Calculated properties

Formula	Space group	System	Functional	Remark	Result
Sc$_{5}$PdSn$_{4}$	P4/mmm	-	r2SCAN	-	density of states within about 0.2 eV of the Fermi level 0.870 states/eV per atom
Hf$_{4}$NiCuSb$_{2}$	Pm	-	r2SCAN	-	field gradient Vzz (Ni) -4.67 ×10²¹ V/m²; field gradient's asymmetry (Ni) 0.07; quadrupole coupling size (Ni) 18.3 MHz; highest NQR line (Ni) 9.16 MHz; field gradient Vzz (Cu) -3.76 ×10²¹ V/m²; field gradient's asymmetry (Cu) 0.23
Au$_{2}$AgSn	Fm-3m	-	r2SCAN	-	unscreened plasma energy of free electrons 5.97 eV; lowest plasmon 10.90 eV; plasmonic quality −ε1/ε2 at 633 nm 0.37; sunlight absorbed by an opaque piece 29 %; daylight through a 10 nm film 12 %; mean interband ε2 from 800 to 2500 nm 38
Rb$_{2}$CuBrCl$_{3}$	Aea2	-	r2SCAN+rVV10	-	distance to the next valence band of its spin 0.28 eV
TlBS$_{2}$	R-3m	-	r2SCAN shifted to the HSE06 gap	-	refractive index at 589 nm (across c) 2.86; refractive index at 589 nm (along c) 2.74
Ga$_{2}$TeS$_{2}$	I4$_{1}$md	Si-on-Ga substitution, at the defect's most favorable μ limit	r2SCAN+rVV10 with HSE06 band edges	further charges may be stable	formation energy with Fermi level in mid gap 0.87 eV
La$_{2}$Mn$_{3}$Cu$_{9}$As$_{7}$	P-6	-	r2SCAN	-	sunlight absorbed by an opaque piece 50 %; daylight through a 10 nm film 19 %; width of hyperbolic range 0.00 eV; mean interband ε2 from 800 to 2500 nm 15
Au$_{2}$AgIn	I-4m2	-	r2SCAN	-	bulk modulus 114 GPa
Cs$_{2}$Ba$_{2}$NpO$_{6}$	C2/m	-	r2SCAN	-	sizes of spin moments (with spin-orbit coupling, Np) 0.96 μB; net spin moment (with spin-orbit coupling) 0.95 μB per formula unit
ZrSeSBr2	P-1	-	r2SCAN+rVV10 shifted to the HSE06 gap	-	calculated onset above band gap 0.18 eV; onset of direct absorption at 10 per μm 3.51 eV; direct absorption at 589 nm 0.00 per μm; efficiency of an ideal solar cell 0.5 μm thick by direct absorption 14.5 %
CdSn$_{5}$Br$_{12}$	C2/m	-	r2SCAN+rVV10	-	energy above hull 48 meV/atom; cohesive energy 2.85 eV/atom; density 4.66 g/cm³; formation energy with spin-orbit coupling -0.810 eV/atom
LaOs$_{2}$Si$_{2}$	I4/mmm	(001) facet, outermost layer La, subsurface Si	r2SCAN	-	work function 2.08 eV
Pd4CuGaAs	P4/mmm	-	r2SCAN	-	colour CIELAB (L*) 81; colour CIELAB (a*) -3; colour CIELAB (b*) 5; colour CIELAB (C*) 6
CoFe(PO4)2	P1	-	r2SCAN+U	-	electron mass (at 5° from a) 4.9 m_e; electron mass (at 18° from the normal to the ab plane) 22 m_e
Ag$_{2}$HgSiO$_{4}$	Fmm2	-	r2SCAN with spin–orbit coupling	The undoped crystal's own electrons and holes change the coefficient by 10 μV/K or more up to 10²⁰ per cm³ at 300 K, up to 10²¹ at 600 K and up to 10²¹ at 900 K, and the second set's often at heavier doping and lower temperature too. Those values, of which some even have their sign reversed, hang on the gap, and on giving electrons and holes the same relaxation time. r2SCAN usually makes a gap too narrow. HSE06 gives these bands a gap of 1.09 eV	undoped Seebeck coefficient with scattering by density of states (300 K) -126 μV/K; undoped Seebeck coefficient with scattering by density of states (600 K) -96 μV/K; undoped Seebeck coefficient with scattering by density of states (900 K) -85 μV/K
ThPSe	P4/nmm	(001) facet	the study of adsorption in HSE06+D4 (starting from r2SCAN's structures)	-	adsorption energy of H by HSE06+D4 1.18 eV
CsK2BAs2	C2/c	-	r2SCAN+rVV10	-	hole mass (at 13° from a) 0.67 m_e; hole mass (along b) 1.5 m_e; hole mass (at 13° from the normal to the ab plane) 2.7 m_e
ordered Hf$_{0.5}$Ti$_{0.5}$O$_{2}$	I4$_{1}$/a	-	r2SCAN	-	hole Frohlich coupling 3.09; hole polaron binding 233 meV; mean longitudinal polar phonon 72 meV
K$_{3}$Co$_{2}$Cl$_{8}$	P-1	-	r2SCAN+U+rVV10	-	net magnetic moment 0.00 μB/atom
ordered CaSe$_{0.5}$Te$_{0.5}$	P4/mmm	As-on-Se substitution, dopant: As, 10%	HSE06	-	calculated widest gap near the Fermi level 1.331 eV; calculated gap between filled and empty levels 0.874 eV; net spin moment of the cell 1 μB
ordered Mg$_{0.2}$Cd$_{0.4}$Zn$_{0.4}$Te	R3m	-	PET-MAD-S 1.6 (machine-learned potential)	-	lowest optical phonon at the zone centre (negative if imaginary) 21.14 cm⁻¹; mean lattice thermal conductivity at 300 K 4.848 W/(m K); lattice thermal conductivity across the c axis at 300 K 5.568 W/(m K); lattice thermal conductivity along the c axis at 300 K 3.407 W/(m K); mean lattice thermal conductivity at 300 K with a single isotope of each element 4.978 W/(m K)
LiMn$_{2}$Cr$_{3}$O$_{8}$	R3m	-	r2SCAN+U	-	energy above hull 7 meV/atom; density 4.58 g/cm³
Ba$_{6}$In$_{2}$Ga	P4$_{2}$/mnm	-	r2SCAN	-	mean Bader basin volume (Ba) 38.2 Å³; mean Bader basin volume (In) 65.0 Å³; mean Bader basin volume (Ga) 40.0 Å³
Cu$_{3}$ScO$_{6}$	Cmmm	-	r2SCAN	-	electron mass (along c) 1.1 m_e; electron mass (along b) 5.4 m_e; electron mass (along a) 9.3 m_e